First-principles data

Task: estimate the r2SCAN result for the hexagonal InNiLa(10-10) surface (space group #189) (La termination above Ni).
Answer: surface energy 1.15 J/m^2

Task: estimate the r2SCAN result for the tetragonal HfSrLi2O4(001) surface (space group #121).
Answer: surface energy 0.80 J/m^2

Q: What does r2SCAN give for the (001) surface of PbBi16O19(SO3)7 (space group P1) (remark: perhaps lowered by a distortion)?
A: The surface energy is 0.37 J/m^2.

Q: What does r2SCAN give for the (11-21) surface of Zr6CO2 (space group P-31m)?
A: The surface energy is 1.66 J/m^2.

Q: What does r2SCAN give for the (210) surface of V3Re (space group Fm-3m)?
A: The surface energy is 3.34 J/m^2.

Task: estimate the r2SCAN result for the monoclinic CuSeO4(10-1) surface (space group #11) (half a layer of Cu termination above O).
Answer: surface energy 0.46 J/m^2

Q: What does r2SCAN give for the (100) surface of La2HfSe5 (space group Pnma) (ending in HfSe over 2 Se)?
A: The surface energy is 0.75 J/m^2.

Task: estimate the PBEsol result for the monoclinic AuBaSbTe3(010) surface (space group #11) (film 4.4 angstroms in thickness).
Answer: surface energy 0.33 J/m^2

Task: estimate the PBEsol result for the tetragonal Ga2AgTi7(115) surface (space group #123).
Answer: surface energy 2.03 J/m^2

Q: What does BLYP give for the orthorhombic Ni3PdPtFe5(010) surface (space group #38) (film 5.4 angstroms in thickness) (remark: doubtful: it includes the strain energy of another functional's geometry)?
A: The surface energy is 1.70 J/m^2.

Q: What does r2SCAN give for the orthorhombic Sn4In2NiLu2(010) surface (space group #65) (spin-unpolarized)?
A: The surface energy is 0.82 J/m^2.

Task: estimate the r2SCAN result for the orthorhombic Cu2SeS(001) surface (space group #33).
Answer: surface energy 0.45 J/m^2

Q: What does r2SCAN+rVV10 give for the monoclinic Cd2Ge2As3P(20-1) surface (space group #5)?
A: The surface energy is 0.82 J/m^2.

Q: What does r2SCAN give for the monoclinic OsEr4Br4(010) surface (space group #15)?
A: The surface energy is 0.20 J/m^2.

Task: estimate the PBEsol result for the (010) surface of Ca3YHf2As6 (space group C2/m) (11.9 Å film).
Answer: surface energy 1.18 J/m^2

Q: What does r2SCAN give for the triclinic Al3LiNa6Ge2O12(1-10) surface (space group #1) (remark: perhaps lowered by a distortion)?
A: The surface energy is 1.07 J/m^2.

Q: What does r2SCAN+rVV10 give for the (001) surface of NaSb (space group P21/c)?
A: The surface energy is 0.31 J/m^2.

Task: estimate the r2SCAN result for the orthorhombic NbCs10AsS8Cl4(101) surface (space group #44).
Answer: surface energy 0.14 J/m^2

Task: estimate the r2SCAN result for the rhombohedral GaPd3Li4(11-23) surface (space group #166).
Answer: surface energy 1.09 J/m^2

Q: What does r2SCAN give for the cubic Ga3Zr3C(111) surface (space group #227)?
A: The surface energy is 1.40 J/m^2.

Task: estimate the r2SCAN result for the (103) surface of Mo4FeB3 (space group I4/mcm).
Answer: surface energy 3.35 J/m^2

Task: estimate the r2SCAN+rVV10 result for the tetragonal SrCs2F4(101) surface (space group #139).
Answer: surface energy 0.39 J/m^2

Task: estimate the PBEsol result for the (110) surface of Sc3V7C8 (space group I4/m).
Answer: surface energy 2.29 J/m^2

Q: What does r2SCAN give for the tetragonal Zn2SiO4(110) surface (space group #122)?
A: The surface energy is 1.11 J/m^2.

Task: estimate the r2SCAN result for the (001) surface of Cs6Cu12ScTi2Mo2ReTe8Se12S4 (space group Pm) (remark: may be polar).
Answer: surface energy 0.19 J/m^2

Q: What does LDA give for the tetragonal CuAg3(100) surface (space group #129) (film 5.7 angstroms in thickness) (remark: doubtful: it includes the strain energy of another functional's geometry)?
A: The surface energy is 1.66 J/m^2.

Q: What does r2SCAN give for the (103) surface of LaRh5Si2 (space group Immm) (ending in Si over 2 Rh)?
A: The surface energy is 1.66 J/m^2.

Q: What does r2SCAN give for the triclinic Ta3ScNa6Si6O24(10-1) surface (space group #1)?
A: The surface energy is 1.08 J/m^2.

Q: What does PBEsol give for the hexagonal CuPdLa2Ge2(11-20) surface (space group #187) (film 6.4 angstroms in thickness)?
A: The surface energy is 1.36 J/m^2.

Q: What does r2SCAN give for the monoclinic GaLa2N3(10-1) surface (space group #15) (LaGa termination above LaN2)?
A: The surface energy is 1.02 J/m^2.

Task: estimate the r2SCAN+rVV10 result for the triclinic C7H12Li2O11S(1-10) surface (space group #2) (O termination above H).
Answer: surface energy 0.26 J/m^2

Task: estimate the r2SCAN result for the monoclinic Ge2SiN4(101) surface (space group #11).
Answer: surface energy 1.65 J/m^2